## monoclinic diarsenic trioxide (P2₁, No. 4)
r2SCAN+rVV10 results
average electron effective mass: 1.50 m_e

## RbY(SeO4)2 (P-3m1)
r2SCAN+rVV10 results
E_form: -1.71 eV per atom

## triclinic WSb₂O₆ (P-1, No. 2)
r²SCAN results
effective mass mn* for electrons 4° away from [110]: 0.45 m_e
effective mass mn* for electrons 4° away from [1−10]: 0.70 m_e

## trigonal Ba₃CaRe₂O₉ (P-3m1, No. 164)
r²SCAN results
DOS at EF with SOC: 0.15 per eV per atom

## orthorhombic La₂Co₃ (Cmce, No. 64)
r²SCAN results
absorption cross section per unit volume of a small sphere in water from 400 to 700 nm: 12 μm²/μm³
absorption cross section per unit volume of a small sphere in water from 700 to 1350 nm: 4.1 μm²/μm³

## tetragonal BaZn₂Al₂ (112) (I4/mmm, No. 139), Zn-terminated, with BaAl₂ beneath
r²SCAN results
direction-averaged surface stress (tensile positive): 1.0 N/m

## K2TlPO4 (I-42m)
HSEsol results
frequency of the lowest Γ-point optical mode (negative values denote imaginary frequencies): -79.41 1/cm

## monoclinic BaY₂Si₃O₁₀ (P2₁/m, No. 11), electrons as charge carriers
r2SCAN with spin–orbit coupling results
(S²σ/τ)_max at T = 300 K: 2.8 ×10¹⁰ W/(m K² s)
(S²σ/τ)_max at T = 600 K: 7.7 ×10¹⁰ W/(m K² s)
(S²σ/τ)_max at T = 900 K: 12 ×10¹⁰ W/(m K² s)